DFT results

| formula | space group | system | functional | median free path (heat carriers) [nm] | median speed (heat carriers) [km/s] | median lifetime (heat carriers) [ps] |
|---|---|---|---|---|---|---|
| AuAsSe | Cm | at T = 600 K | r2SCAN+rVV10 | 23 | 1.7 | 11 |